## Cr2MgSe4 (Fd-3m, no. 227), at 300 kelvin
r2SCAN results
frequency at 50% cumulative lattice thermal conductivity: 48 cm⁻¹
frequency at 90% cumulative lattice thermal conductivity: 105 cm⁻¹

## glassy Si27.6Al6.9O65.5
HSE06 results
remark: a learned potential made the glass
calculated E_g including tail states: 6.080 eV

## GaAs, aluminum diffusing interstitially, +3 charge state
r2SCAN results
migration energy (E_m) for three-dimensional transport: 0.92 eV

## Sn3ZnZr5 (P6_3/mcm, no. 193)
r2SCAN results
enthalpy of formation: -0.64 eV/atom

## ordered TaW0.5Mo0.5 (F-43m, no. 216)
LDA results
average volume per atom: 16.0 A^3/atom

## half-Heusler SnPtTh, (111) surface plane, Sn-terminated, with Pt beneath, from the bulk band edges
HSE06 results
surface IP: 4.75 eV

## CsZn4SbO7 (P63mc)
r2SCAN results
Bader partial charge averaged over Cs sites: 0.83 e
Bader partial charge averaged over Zn sites: 1.30 e
Bader partial charge averaged over Sb sites: 3.03 e
Bader partial charge averaged over O sites: -1.29 e

## 4H-SiC covered by a-Ga0.9Hf0.1O1.55
r2SCAN with hybrid band edges results
remark: a learned potential made the glass; this method failed a lab check: barrier for electrons
conduction-edge offset (barrier for electrons): -0.921 eV

## PdS2 on WSeTe
r2SCAN+rVV10 with HSE06 band edges results
band offset CBM(PdS2) − CBM(WSeTe): -0.756 eV

## MgScAlS4 (Imma)
r2SCAN results
convex hull distance ΔE_hull: 30 meV per atom
E_coh per atom: 4.72 eV/atom
density: 2.66 g/cc

## CaK2CsBr5 (Immm, no. 71)
HSE06 results
calculated smallest direct band-gap energy E_g,dir: 5.26 eV
calculated band gap with SOC: 5.17 eV

## Sn3Ca5S11 (P-1, no. 2)
r2SCAN+rVV10 results
convex hull distance ΔE_hull: 89 meV per atom
E_coh per atom: 4.38 eV/atom
density: 3.14 g/cc
formation energy with SOC: -1.464 eV/atom